Computed values

MoOS (P4/nmm) by PBE+D3(BJ) -> cell volume V (Z = 2) 80.67 Å³, volume per atom 13.45 Å³
Cl$_5$STl$_2$V (I4mm) by BLYP -> cell volume V 535.0 Å³, number of formula units Z 2
ordered Ba$_{0.75}$Ca$_{0.25}$Br$_2$ (P-43m) by r²SCAN+rVV10 -> cell volume V (12 atoms) 431.2 Å³, volume per atom 35.93 Å³
CaCuF$_4$ (I4/mcm) by r²SCAN+U -> cell volume V 298.6 Å³, number of formula units Z 4
FeGa$_3$Nb$_2$ (P6$_3$/mmc) by r²SCAN -> cell volume V (12 atoms) 177.6 Å³
Ba$_2$Cu$_2$Se$_3$ (P2$_1$/m) by r²SCAN -> cell volume V 364.4 Å³, number of formula units Z 2, volume per atom 26.03 Å³
Ca$_2$In (Pnma) by r²SCAN -> cell volume V (Z = 4) 385.4 Å³, volume per atom 32.12 Å³
BC$_3$Ga$_4$V$_8$ (R3m) by SevenNet-l3i5 (machine-learned potential) -> cell volume V (hexagonal axes) 584.2 Å³, number of atoms in the cell 48
SbSe$_2$ (C2/m) by r²SCAN+rVV10 -> cell volume V 640.6 Å³, number of atoms in the cell 24
LaScCu3Ni (P3m1) by PET-OMat-S (machine-learned potential) -> cell volume V 107.4 Å³, number of atoms in the cell 6, volume per atom 17.89 Å³
Br$_2$I$_4$K$_2$Nb (C2/m) by PET-OMAD-S (machine-learned potential) -> cell volume V 636.5 Å³, number of formula units Z 2
Mo$_3$S$_5$Se$_3$W (Pm) by PBE+D3(BJ) -> cell volume V 219.6 Å³, number of formula units Z 1